Calculated properties

tribromofluoromethane [Pnma] was studied in PBEsol+D3(BJ), where its cell volume per atom equals 23 A^3/atom.
Neutral boron at an interstitial site in TiNbZn4 [F-43m] (simulation box of 24 atoms) was studied in DFT-PBEsol, where its electronic DOS in a window of about ±0.4 eV centered on the Fermi energy equals 0.743 states/eV per atom.
Ti2Rh2AsP [P-4m2] was studied in DFT-HSE06, where its minimum optical phonon frequency ω_min at the Γ point (imaginary modes negative) equals 150.4 cm^-1.
Within DFT-r2SCAN, Sr3Al2Ge2 [Immm] is found to have a C_abs/V of a small sphere in water (400–700 nm) of 12 μm²/μm³ and a C_abs/V of a small sphere in water (700–1350 nm) of 3.8 μm²/μm³.